Simulation summary

We ran DFT (r2SCAN) on SiNH [Iba2, no. 45] and found that its average sound velocity v_m is 2.37 km/s, its maximum sound velocity over all directions is 10.80 km/s, its slowest speed of sound in any crystal direction is 1.61 km/s, its acoustic impedance Z (polycrystal) is 10.5 MRayl and its Cahill minimum thermal conductivity κ_min at 300 K is 1.16 W/(m K).
We ran DFT (r2SCAN) on LiBeN [P213, no. 198] and found that its average sound velocity v_m is 7.18 km/s, its maximum sound velocity over all directions is 10.92 km/s, its slowest speed of sound in any crystal direction is 5.99 km/s, its acoustic impedance Z (polycrystal) is 22.9 MRayl and its Cahill minimum thermal conductivity κ_min at 300 K is 1.88 W/(m K).
When RaThO3 [P4/mbm, no. 127] is calculated with DFT (r2SCAN), the average sound velocity v_m is 2.79 km/s, the maximum sound velocity over all directions is 5.16 km/s, the slowest speed of sound in any crystal direction is 2.26 km/s, the acoustic impedance Z (polycrystal) is 40.6 MRayl and the Cahill minimum thermal conductivity κ_min at 300 K is 0.70 W/(m K).